Calculated properties

[r2SCAN+rVV10] tin(100) bonded to cadmium fluoride (110): separation between the metal and substrate slabs = 2.19 Å
[r2SCAN+rVV10] Co(0001) on In2O3(110) (bixbyite structure): separation between the metal and substrate slabs = 1.53 Å
[r2SCAN+rVV10] silver(001) bonded to lanthanum oxyorthosilicate (100): separation between the metal and substrate slabs = 2.52 Å
[r2SCAN+rVV10] iridium(001) bonded to tantalum pentoxide (111): separation between the metal and substrate slabs = 1.66 Å
[r2SCAN+rVV10] ruthenium aluminide (110) bonded to osmium diboride (110): separation between the metal and substrate slabs = 1.73 Å
[r2SCAN+rVV10] molybdenum(110) bonded to baddeleyite-type zirconia(111): separation between the metal and substrate slabs = 1.45 Å
[r2SCAN+rVV10] ruthenium(0001) bonded to baddeleyite-type zirconia(111): separation between the metal and substrate slabs = 1.73 Å
[r2SCAN+rVV10] magnesium(0001) bonded to potassium bromide (001): separation between the metal and substrate slabs = 3.37 Å